First-principles data

CoNiPt (space group Cmcm) by PBEsol => phonon contribution to the resistivity at T = 300 K along the best-conducting axis 3.01 micro-ohm cm, average transport spin polarization P (phonon scattering only) 82 %, unsigned mean current spin polarisation with phonon scattering alone 82 %, max. current spin polarization P_max over all directions (e–ph scattering only) 88 %
Ti-Mo-Rh compound Ti₃Mo₅Rh₂ (space group P4/mmm, tetragonal), spin-orbit: if heavy by r²SCAN => phonon contribution to the resistivity at T = 300 K along the best-conducting axis 33.78 micro-ohm cm, electrical resistivity anisotropy ratio (max/min) 2.67, r2SCAN Ziman electron-phonon resistivity at 77 K, SOC-corrected where applicable 6.28 micro-ohm cm, (1/ρ)(dρ/dT) of the phonon-limited resistivity at 300 K in r2SCAN with any SOC correction 0.367 % per K, r2SCAN Drude scattering time τ of electrons at 300 K, including any SOC correction 7.5 fs, r²SCAN intraband plasma frequency with spin-orbit coupling correction, if any 3.90 eV